{"compound": "YFe2Al2C", "space_group": "P4/mmm", "system": "double counting: fixed, bands: r2scan, kelvin: 600", "method": "r2SCAN+DMFT at 600 K with a fixed double counting, paramagnetic", "paramagnetic DMFT band gap [eV]": 0.0, "m*/m_band (DMFT)": 1.22, "γ per formula unit (DMFT) [mJ/(mol K²)]": 7.0, "maximum persistent local moment μ_loc (one Cartesian component, paramagnetic DMFT) [μB]": 0.12, "largest equal-time local moment ⟨m_z²⟩^(1/2) from dynamical mean-field theory (DMFT) [μB]": 1.64}
{"compound": "RbV(HPO₃)₂", "space_group": "Cmc2₁", "method": "r2SCAN+U", "average self-force constant of Rb [N/m]": 36, "average self-force constant of V [N/m]": 324, "average self-force constant of H [N/m]": 162, "average self-force constant of P [N/m]": 958, "average self-force constant of O [N/m]": 334}
{"compound": "TiO2", "space_group": "P42/mnm", "system": "Sn migration by the interstitial mechanism, rutile, charge +4", "method": "r2SCAN meta-GGA", "[1 0 0] migration barrier [eV]": 1.55, "activation barrier for migration along the (0 0 1) plane (upper bound) [eV]": 1.72, "Em (3D, upper bound) [eV]": 1.91}
{"compound": "skutterudite cobalt triarsenide", "method": "r2SCAN meta-GGA", "electron effective mass m* [m_e]": 1.10}
{"compound": "Ti₂Mn₂Ir₂AlSi", "space_group": "P-4m2", "method": "r2SCAN meta-GGA", "mean Bader effective charge QB of Ti [e]": 1.44, "mean Bader effective charge QB of Mn [e]": -0.15, "mean Bader effective charge QB of Ir [e]": -2.43, "mean Bader effective charge QB of Al [e]": 1.98, "mean Bader effective charge QB of Si [e]": 0.30}
{"compound": "La₂NiInO₆", "space_group": "P2₁/c", "method": "r2SCAN+U", "remark": "the magnetic order is undecided", "maximum local magnetic moment [μB]": 1.11, "magnetic polarization J [T]": 0.09, "ferromagnetic stabilization energy relative to the lowest competing magnetic order [meV per magnetic atom]": 0.0}
{"compound": "La₂Cu₂Al₃", "space_group": "C2/m", "method": "r2SCAN meta-GGA", "unscreened Drude ħω_p [eV]": 3.50, "minimum unscreened ħω_p over polarizations [eV]": 2.99, "first (lowest) plasmon energy [eV]": 12.73, "localised surface plasmon Q factor (−ε1/ε2) for 633 nm light": 0.03, "solar absorptance at zero transmittance [%]": 40, "T_vis of a 10 nm film [%]": 19}
{"compound": "Zn2TiSe2S2", "space_group": "Fmm2", "method": "r2SCAN meta-GGA", "remark": "without LO-TO splitting", "highest Γ-point phonon frequency [1/cm]": 415}
{"compound": "amorphous La₂O₃–ZrO₂ (52.7 mol% La₂O₃, 47.3 mol% ZrO₂)", "method": "r2SCAN+rVV10", "remark": "a learned potential made the glass; this method failed its lab check; its conductivities tend to be low", "harmonic (Allen-Feldman) thermal conductivity at 100 K [W m-1 K-1]": 0.421, "harmonic (Allen-Feldman) thermal conductivity at 150 K [W m-1 K-1]": 0.558, "harmonic (Allen-Feldman) thermal conductivity at 200 K [W m-1 K-1]": 0.650, "harmonic (Allen-Feldman) thermal conductivity at 250 K [W m-1 K-1]": 0.710, "harmonic (Allen-Feldman) thermal conductivity at 400 K [W m-1 K-1]": 0.798, "harmonic (Allen-Feldman) thermal conductivity at 500 K [W m-1 K-1]": 0.822}
{"compound": "Sr₂Pd₅As₃", "space_group": "Ibam", "method": "r2SCAN meta-GGA", "main component Vzz of the EFG tensor at Sr [×10²¹ V/m²]": -1.33, "asymmetry parameter of the electric field gradient at Sr": 0.65, "abs(CQ) for Sr [MHz]": 9.79, "maximum strontium nuclear quadrupole resonance (NQR) frequency [MHz]": 1.57}
{"compound": "TaRh₄Zn₃", "space_group": "P4/mmm", "method": "r2SCAN meta-GGA", "remark": "metallic, and in good metals electrons carry most of the heat", "Pugh's ductility index (B/G)": 2.37, "speed of longitudinal sound waves [km/s]": 5.33, "transverse wave speed cT [km/s]": 2.77, "Debye velocity [km/s]": 3.10, "T_Debye [K]": 384, "minimum phonon thermal conductivity [W m-1 K-1]": 1.0}
{"compound": "Cr₃AlB₄", "space_group": "Pmmm", "method": "r2SCAN meta-GGA", "rms vibrational amplitude of Cr in the a direction at 298 K [Å]": 0.048, "rms displacement of Cr along the b axis at 298 K [Å]": 0.050, "Cr c-axis RMS displacement at 298 K [Å]": 0.051, "rms vibrational amplitude of Al in the a direction at 298 K [Å]": 0.068, "rms displacement of Al along the b axis at 298 K [Å]": 0.065, "Al c-axis RMS displacement at 298 K [Å]": 0.052}